Compound, Symmetry, System, Theory, Result
As12Nd5Ni16Zr3, P-62m, -, DFT (r2SCAN), E_form -0.89 eV/atom
YLuRu4Ge2Si2, Amm2, -, r2SCAN+SOC, volume 16.8 Å3/atom
AlB2-type scandium diboride, -, -, SCAN, "near-Fermi-level density of states (DOS, window half-width ≈ 0.4 eV) 0.275 states/eV per atom"
Al7Cu2Rh, P4/mnc, (113) face, DFT (r2SCAN), surface energy σ 1.38 J/m²
CGa4O4, Cmc21, -, DFT (r2SCAN), "RMS atomic displacement (O, a axis, 298 K) 0.078 Å; root-mean-square displacement of oxygen atoms along b at 298 K 0.096 Å; root-mean-square displacement of oxygen along the c axis at 298 K 0.091 Å"
Fr2MnS6Te2, P-3c1, -, r2SCAN+rVV10, EFG tensor eigenvalue Vzz for Fr -5.79 ×10²¹ V/m²; ηQ(Fr) 0.00; EFG tensor eigenvalue Vzz for Mn -0.23 ×10²¹ V/m²; ηQ(Mn) 0.04; magnitude of the Mn quadrupole coupling constant 1.83 MHz; frequency of the uppermost Mn NQR line 0.550 MHz
B3BiNiO7, Aem2, -, r2SCAN+U, C44 106 GPa; C55 77.2 GPa; C66 98.7 GPa
CaPbZn, P63mc, hole carriers, HSE06 + spin-orbit coupling, Seebeck coefficient at 300 K and a carrier concentration of 1e+18 cm⁻³ -22 μV K⁻¹; Seebeck coefficient at 300 K and a carrier concentration of 1e+19 cm⁻³ -22 μV K⁻¹; Seebeck coefficient at 300 K and a carrier concentration of 1e+20 cm⁻³ -19 μV K⁻¹; Seebeck coefficient at 300 K and a carrier concentration of 1e+21 cm⁻³ 11 μV K⁻¹